{"formula": "InSeCl (indium selenide chloride)", "sg": "Pmn2_1", "lab value": "InSeCl (CdCl2 type, R-3m): density = 4.52 g/cm³ (experimental density, not X-ray)", "xc": "r²SCAN+rVV10", "D_calc [g/cc]": 4.31, "ΔE vs. competing phases [meV per atom]": 68, "E_coh [eV per atom]": 3.20}